Cr$_2$UO$_6$ (space group P$\bar{3}$1m), transition: Néel by HSE06 fit to orders, Monte Carlo => Néel temperature by the fit to orders in HSE06 89 K